trigonal MgYAlGe2 (space group P3m1)
functional: r²SCAN+SOC
V/N: 21.8 A^3/atom

trigonal Ba6Rh2Au (space group P-31m)
functional: DFT (r2SCAN)
number of interstitial electrons per formula unit: 0.09